First-principles data

FeNi3 (space group I4/mmm, tetragonal)
functional: SevenNet-l3i5 (machine-learned potential)
unit-cell volume (Z = 2): 87.68 Å³
volume per atom: 10.96 Å³